{"formula": "LiNbO3-type FeInO3", "xc": "DFT (r2SCAN)", "magnetic moment [μB per formula unit]": 0.00}
{"formula": "γ-NaFeO2", "xc": "r2SCAN+U", "total magnetization per formula unit [Bohr magnetons]": 0.00}
{"formula": "TlLaO3", "sg": "#185", "xc": "DFT (r2SCAN)", "total magnetic moment [μB per formula unit]": 0.00}
{"formula": "TaOsGe", "sg": "#62", "xc": "DFT (r2SCAN)", "total spin moment per formula unit [μB]": 0.00}